[r2SCAN meta-GGA] cubic Al₂NiNb₃N [Fd3̄m]: Nb-site Vzz = -4.47 ×10²¹ V/m², electric field gradient asymmetry η at the niobium nucleus = 0.38, absolute value of eQV_zz/h at the niobium nucleus = 34.6 MHz, highest NQR transition frequency for Nb = 5.69 MHz, Ni-site Vzz = 0.80 ×10²¹ V/m², electric field gradient asymmetry η at the nickel nucleus = 0.00
[r2SCAN meta-GGA] rhombohedral GaInAg₂ [R3̄m]: Ag-site Vzz = -1.99 ×10²¹ V/m², electric field gradient asymmetry η at the silver nucleus = 0.00, In-site Vzz = -5.57 ×10²¹ V/m², electric field gradient asymmetry η at the indium nucleus = 0.00, absolute value of eQV_zz/h at the indium nucleus = 104 MHz, highest NQR transition frequency for In = 17.3 MHz
[r2SCAN meta-GGA] orthorhombic InMgSr [Pnma]: Sr-site Vzz = 2.58 ×10²¹ V/m², electric field gradient asymmetry η at the strontium nucleus = 0.29, absolute value of eQV_zz/h at the strontium nucleus = 19.0 MHz, highest NQR transition frequency for Sr = 3.15 MHz, Mg-site Vzz = 0.55 ×10²¹ V/m², electric field gradient asymmetry η at the magnesium nucleus = 0.19
[r2SCAN+U+rVV10] Cr2O2ClF [Pmm2]: Cl-site Vzz = -10.7 ×10²¹ V/m², electric field gradient asymmetry η at the chlorine nucleus = 0.31, absolute value of eQV_zz/h at the chlorine nucleus = 21.2 MHz, highest NQR transition frequency for Cl = 10.8 MHz, F-site Vzz = 7.84 ×10²¹ V/m², electric field gradient asymmetry η at the fluorine nucleus = 0.84
[r2SCAN+rVV10] orthorhombic CdK₂Br₃Cl [Immm]: K-site Vzz = -0.68 ×10²¹ V/m², electric field gradient asymmetry η at the potassium nucleus = 0.36, absolute value of eQV_zz/h at the potassium nucleus = 0.997 MHz, highest NQR transition frequency for K = 0.509 MHz, Cd-site Vzz = -2.91 ×10²¹ V/m², electric field gradient asymmetry η at the cadmium nucleus = 0.57
[r2SCAN+rVV10] RaCaBr4 [P2/c]: Ra-site Vzz = -6.94 ×10²¹ V/m², electric field gradient asymmetry η at the radium nucleus = 0.46, Ca-site Vzz = 1.09 ×10²¹ V/m², electric field gradient asymmetry η at the calcium nucleus = 0.90, absolute value of eQV_zz/h at the calcium nucleus = 1.08 MHz, highest NQR transition frequency for Ca = 0.211 MHz
[r2SCAN meta-GGA] cubic Rh₄Yb₃Ge₁₃ [Pm3̄n]: Rh-site Vzz = 3.25 ×10²¹ V/m², electric field gradient asymmetry η at the rhodium nucleus = 0.00
[r2SCAN+rVV10] rhombohedral InLaTe₂ [R3m]: La-site Vzz = 1.00 ×10²¹ V/m², electric field gradient asymmetry η at the lanthanum nucleus = 0.00, absolute value of eQV_zz/h at the lanthanum nucleus = 4.97 MHz, highest NQR transition frequency for La = 1.06 MHz, In-site Vzz = -2.72 ×10²¹ V/m², electric field gradient asymmetry η at the indium nucleus = 0.00
[r2SCAN+rVV10] LiOsCl6 [C2/m]: Li-site Vzz = 0.137 ×10²¹ V/m², absolute value of eQV_zz/h at the lithium nucleus = 0.132 MHz, highest NQR transition frequency for Li = 0.066 MHz
[r2SCAN+U] rhombohedral MoV₂TaO₆ [R3]: Ta-site Vzz = -3.86 ×10²¹ V/m², electric field gradient asymmetry η at the tantalum nucleus = 0.00, absolute value of eQV_zz/h at the tantalum nucleus = 296 MHz, highest NQR transition frequency for Ta = 63.5 MHz, Mo-site Vzz = -1.61 ×10²¹ V/m², electric field gradient asymmetry η at the molybdenum nucleus = 0.00
[r2SCAN meta-GGA] orthorhombic AuAg₂PS₄ [Fmm2]: Ag-site Vzz = 3.67 ×10²¹ V/m², P-site Vzz = -2.63 ×10²¹ V/m², electric field gradient asymmetry η at the phosphorus nucleus = 0.67
[r2SCAN+rVV10] monoclinic BiSb₇ [Pm]: Bi-site Vzz = 8.05 ×10²¹ V/m², electric field gradient asymmetry η at the bismuth nucleus = 0.72, absolute value of eQV_zz/h at the bismuth nucleus = 82.2 MHz, highest NQR transition frequency for Bi = 13.1 MHz